Simulation summary

| crystal | symmetry | functional | states at the Fermi level [per eV per atom] |
|---|---|---|---|
| Al₃Cu₇Y₂ | No. 10 | r²SCAN | 0.41 |
| Ag₁₄AlIn | No. 38 | r²SCAN | 0.27 |
| Pd5PtIn2 | Pbam | r²SCAN | 0.75 |
| PdV₂W | No. 65 | r²SCAN | 0.83 |
| Ti5Pd5Pt2 | C2/m | r²SCAN | 0.76 |
| Ag₇Ga₅ | No. 12 | r²SCAN | 0.27 |
| ScMgPd2 | P4/mmm | r²SCAN | 0.43 |
| MnSb₂Zr₆ | No. 189 | r²SCAN | 0.56 |
| Al₃Ti₃V₂ | No. 71 | r²SCAN | 0.62 |
| In₆Pd₅ | No. 71 | r²SCAN | 0.29 |
| Al₃Ca₃Pt | No. 12 | r²SCAN | 0.56 |
| Ge | No. 139 | r²SCAN | 0.014 |